Computed values

Q: What does r2SCAN+U give for NaV3O7 (C2)?
A: The electric field gradient (EFG) Vzz at sodium nuclei is 1.59 ×10²¹ V/m², the quadrupole asymmetry parameter for sodium is 0.54, the unsigned quadrupole coupling constant (QCC) of Na is 4.01 MHz and the highest nuclear quadrupole resonance frequency of sodium is 2.10 MHz.

Q: What does DFT-r2SCAN give for Sm3ReO7 (Amm2)?
A: The electric field gradient (EFG) Vzz at rhenium nuclei is -17.9 ×10²¹ V/m², the quadrupole asymmetry parameter for rhenium is 0.18, the unsigned quadrupole coupling constant (QCC) of Re is 842 MHz and the highest nuclear quadrupole resonance frequency of rhenium is 251 MHz.

Task: estimate the DFT-r2SCAN result for Nd6Mg23C (Fm-3m).
Answer: electric field gradient (EFG) Vzz at carbon nuclei 0.00 ×10²¹ V/m²

Task: estimate the DFT-r2SCAN result for La2Ni5B4 (C2/m).
Answer: electric field gradient (EFG) Vzz at lanthanum nuclei -6.87 ×10²¹ V/m², quadrupole asymmetry parameter for lanthanum 0.71, unsigned quadrupole coupling constant (QCC) of La 34.2 MHz and highest nuclear quadrupole resonance frequency of lanthanum 6.93 MHz

Task: estimate the DFT-r2SCAN result for AgAu6Ga (P4/mmm).
Answer: electric field gradient (EFG) Vzz at silver nuclei 0.92 ×10²¹ V/m², quadrupole asymmetry parameter for silver 0.00, electric field gradient (EFG) Vzz at gallium nuclei -0.48 ×10²¹ V/m², quadrupole asymmetry parameter for gallium 0.00, unsigned quadrupole coupling constant (QCC) of Ga 1.99 MHz and highest nuclear quadrupole resonance frequency of gallium 0.994 MHz

Task: estimate the DFT-r2SCAN result for BaNiCuAs2 (I-4m2).
Answer: electric field gradient (EFG) Vzz at arsenic nuclei 4.91 ×10²¹ V/m², quadrupole asymmetry parameter for arsenic 0.46, unsigned quadrupole coupling constant (QCC) of As 36.9 MHz and highest nuclear quadrupole resonance frequency of arsenic 19.1 MHz

Task: estimate the r2SCAN+rVV10 result for Y8AuSb3Te4 (R-3m).
Answer: electric field gradient (EFG) Vzz at antimony nuclei 1.72 ×10²¹ V/m², unsigned quadrupole coupling constant (QCC) of Sb 22.6 MHz and highest nuclear quadrupole resonance frequency of antimony 6.76 MHz

Q: What does DFT-r2SCAN give for Mo2Fe5AlB2 (P4/mbm)?
A: The electric field gradient (EFG) Vzz at molybdenum nuclei is 6.45 ×10²¹ V/m², the quadrupole asymmetry parameter for molybdenum is 0.74, the unsigned quadrupole coupling constant (QCC) of Mo is 3.43 MHz, the highest nuclear quadrupole resonance frequency of molybdenum is 0.947 MHz, the electric field gradient (EFG) Vzz at aluminum nuclei is 0.10 ×10²¹ V/m² and the quadrupole asymmetry parameter for aluminum is 0.00.

Q: What does DFT-r2SCAN give for LaCoN (P42/mmc)?
A: The electric field gradient (EFG) Vzz at lanthanum nuclei is -14.1 ×10²¹ V/m², the quadrupole asymmetry parameter for lanthanum is 0.00, the unsigned quadrupole coupling constant (QCC) of La is 70.1 MHz, the highest nuclear quadrupole resonance frequency of lanthanum is 15.0 MHz, the electric field gradient (EFG) Vzz at cobalt nuclei is -8.02 ×10²¹ V/m² and the quadrupole asymmetry parameter for cobalt is 0.39.

Q: What does DFT-r2SCAN give for Cs3Sb2(NO3)3F6 (C2/c)?
A: The electric field gradient (EFG) Vzz at antimony nuclei is -34.8 ×10²¹ V/m², the quadrupole asymmetry parameter for antimony is 0.04, the unsigned quadrupole coupling constant (QCC) of Sb is 457 MHz and the highest nuclear quadrupole resonance frequency of antimony is 137 MHz.

Q: What does DFT-r2SCAN give for ScIr3B2 (P6/mmm)?
A: The electric field gradient (EFG) Vzz at scandium nuclei is -0.30 ×10²¹ V/m², the quadrupole asymmetry parameter for scandium is 0.05, the unsigned quadrupole coupling constant (QCC) of Sc is 1.58 MHz, the highest nuclear quadrupole resonance frequency of scandium is 0.338 MHz and the quadrupole asymmetry parameter for boron is 0.01.

Task: estimate the DFT-r2SCAN result for MgCu2Au8 (C2/m).
Answer: electric field gradient (EFG) Vzz at magnesium nuclei -0.53 ×10²¹ V/m², quadrupole asymmetry parameter for magnesium 0.36, unsigned quadrupole coupling constant (QCC) of Mg 2.55 MHz, highest nuclear quadrupole resonance frequency of magnesium 0.747 MHz, electric field gradient (EFG) Vzz at copper nuclei -0.73 ×10²¹ V/m² and quadrupole asymmetry parameter for copper 0.01